| Compound | Symmetry | Method | Result |
|---|---|---|---|
| Y3BiO6 | Ia-3 | HSE | cell volume 1230 Å³; number of atoms in the cell 80 |
| BaPtTe | F-43m | GGA-PBE | cell volume (Z = 4) 367.6 Å³ |
| HfNbPt2 | Amm2, no. 38 | r²SCAN | cell volume (8 atoms) 143.4 Å³ |
| defect chalcopyrite CdGa2Te4 | - | PET-OMAD-S (machine-learned potential) | cell volume (14 atoms) 438.5 Å³ |
| K3Mn2F7 | I4/mmm, no. 139 | PBE+U | cell volume (24 atoms) 396.0 Å³ |
| AgGaTe2 | I-42d | r²SCAN | cell volume 491.2 Å³; number of atoms in the cell 16 |
| Ga2In5P7 | Imm2, no. 44 | PET-OMat-S (machine-learned potential) | cell volume (Z = 2) 693.0 Å³ |
| MoCrSi4 | C2/m, no. 12 | MACE-MPA-0 (machine-learned potential) | cell volume 154.9 Å³; number of formula units Z 2 |
| RbAg3Al2 | Cmcm, no. 63 | r²SCAN | cell volume 551.8 Å³; number of formula units Z 4 |
| Fe2PdPt8 | C2/m, no. 12 | r²SCAN | cell volume (Z = 2) 326.5 Å³; volume per atom 14.84 Å³ |
| bixbyite Y2O3 | - | r²SCAN | cell volume (80 atoms) 1194 Å³ |
| BiI3 | P-31m | r2SCAN+rVV10 | cell volume (8 atoms) 344.0 Å³ |
| YHfNi | P4/nmm, no. 129 | r2SCAN+rVV10 | cell volume 127.4 Å³; number of formula units Z 2 |
| Ga3AlN3As | P3m1, no. 156 | vdW-DF-C09 | cell volume (8 atoms) 110.3 Å³; volume per atom 13.79 Å³ |
| NbVMo2 | Fm-3m, no. 225 | r²SCAN | cell volume 248.0 Å³; number of atoms in the cell 16 |
| Sn5S8Se2 | C2/m | r2SCAN+D3(BJ) | cell volume 711.4 Å³; number of atoms in the cell 30 |
| Bi2WTe5 | P21/m, no. 11 | r2SCAN+rVV10 | cell volume (Z = 2) 520.5 Å³ |
| MgAl3 | P63/mmc, no. 194 | r²SCAN | cell volume 138.4 Å³; number of formula units Z 2 |
| V10Fe | C2/m, no. 12 | MACE-MPA-0 (machine-learned potential) | cell volume (Z = 2) 286.2 Å³ |
| K2AuAs | Cmcm, no. 63 | r²SCAN | cell volume (Z = 4) 472.2 Å³ |
| GaAl3O6 | Pm | GGA-PBEsol | cell volume 94.52 Å³; number of formula units Z 1; volume per atom 9.452 Å³ |
| KCrPO4 | C2/c, no. 15 | GGA-PBEsol | cell volume (28 atoms) 387.2 Å³ |
| LuAgSe2 | P212121, no. 19 | MACE-MPA-0 (machine-learned potential) | cell volume 388.1 Å³; number of atoms in the cell 16 |
| Mn4Rh2C | Fd-3m, no. 227 | GGA-PBE | cell volume (Z = 16) 1394 Å³; volume per atom 12.45 Å³ |
| K2InH5 | P4/mmm | PET-MAD-S 1.6+D3(BJ) (machine-learned potential) | cell volume 137.4 Å³; number of formula units Z 1 |
| ScHfSb | P4/nmm, no. 129 | HSE | cell volume 137.0 Å³; number of formula units Z 2 |
| GeHf3O8 | C2/m, no. 12 | PET-MAD-S 1.6+D3(BJ) (machine-learned potential) | cell volume 278.6 Å³; number of formula units Z 2 |
| Y2MnFeO6 | P21/c, no. 14 | r²SCAN | cell volume (Z = 2) 224.6 Å³ |
| Pb2SnHfO6 | R3m, no. 160 | GGA-PBE | cell volume (hexagonal axes) 433.7 Å³; number of atoms in the cell 30 |
| Rb2Np3O8(TeO3)2 | P-1, no. 2 | r2SCAN+U | cell volume (21 atoms) 375.9 Å³ |
| AlB2N2Sb | P3m1, no. 156 | rSCAN | cell volume 68.19 Å³; number of formula units Z 1 |
| NiAs-type MnSe | - | HSE | cell volume 81.00 Å³; number of atoms in the cell 4 |